Computed values

RuGa2 (Fddd, #70), mobile electrons | HSE06+SOC | thermopower S with 1e+18 carriers/cm³ at 600 K: -352 μV/K | thermopower S with 1e+19 carriers/cm³ at 600 K: -568 μV/K | thermopower S with 1e+20 carriers/cm³ at 600 K: -377 μV/K | thermopower S with 1e+21 carriers/cm³ at 600 K: -185 μV/K
SrGeOSe2 (P2_12_12_1, #19), mobile electrons | HSE06+SOC | thermopower S with 1e+18 carriers/cm³ at 600 K: -440 μV/K | thermopower S with 1e+19 carriers/cm³ at 600 K: -248 μV/K | thermopower S with 1e+20 carriers/cm³ at 600 K: -94 μV/K | thermopower S with 1e+21 carriers/cm³ at 600 K: -65 μV/K